S on Cd's site in MgCd4S5 (space group R3m) (site 3a at 0 0 0.4) was studied in r2SCAN+rVV10 with HSE06 band edges, where its (+2/+1) level relative to the valence band maximum equals 0.14 eV, its (+2/+1) level's depth below the conduction band minimum equals 2.25 eV, its (+1/0) level relative to the valence band maximum equals 0.60 eV, its donor ionization energy (+1/0) equals 1.79 eV, its (0/−2) level relative to the valence band maximum equals 1.61 eV and its (0/−2) level's depth below the conduction band minimum equals 0.78 eV.

Within r2SCAN with HSE06 band edges, the point defect V(P) in Li4P2S6 (space group P-3m1) (Wyckoff 2d, x = 1/3, y = 2/3, z = 0.82) (remark: further charges may be stable) is found to have a (+1/−1) level relative to the valence band maximum of 2.21 eV and a (+1/−1) level's depth below the conduction band minimum of 1.52 eV.